First-principles data

Meep, on r²SCAN with the gap of HSE06 predicts that InAs (indium arsenide) has a polarization contrast ratio of the wire grid at a wavelength of 365 nm of 22.9 dB and a TM transmittance of the wire grid at 365 nm of 68 %.
r²SCAN+rVV10 predicts that the 3R-CuCrO2(1-102)/half-Heusler LiAlSi(100) interface has an ideal work of separation (W_sep) of 1.41 J m⁻², a minimum interfacial distance of 1.79 Å and an interfacial dipole of -0.151 eV.
DFT (r2SCAN) predicts that Sc2Mg2Zn (Cmmm) has a magnetization M of 0.00 μ_B/atom.
SG4 predicts that PtZnSi (F-43m) has a lowest Γ-point phonon frequency excluding acoustic modes (imaginary reported as negative) of 196.6 cm⁻¹.